SrCaZnP2 (Cmc21, orthorhombic), holes / r2SCAN + SOC (remark: The undoped crystal's own electrons and holes change the coefficient by 10 μV/K or more up to 10¹⁸ per cm³ at 600 K and up to 10¹⁹ at 900 K, and the second set's often at heavier doping and lower temperature too. Those values hang on the gap, and on giving electrons and holes the same relaxation time. r2SCAN usually makes a gap too narrow. HSE06 gives these bands a gap of 0.99 eV) / thermopower at 900 K for a doping level of 1e+18 cm⁻³ 105 μV K⁻¹ / thermopower at 900 K for a doping level of 1e+19 cm⁻³ 349 μV K⁻¹ / thermopower at 900 K for a doping level of 1e+20 cm⁻³ 208 μV K⁻¹ / thermopower at 900 K for a doping level of 1e+21 cm⁻³ 82 μV K⁻¹
BaZrO3 (barium zirconate) (R-3c, rhombohedral), holes / r2SCAN + SOC / thermopower at 900 K for a doping level of 1e+18 cm⁻³ 853 μV K⁻¹ / thermopower at 900 K for a doping level of 1e+19 cm⁻³ 655 μV K⁻¹ / thermopower at 900 K for a doping level of 1e+20 cm⁻³ 456 μV K⁻¹ / thermopower at 900 K for a doping level of 1e+21 cm⁻³ 258 μV K⁻¹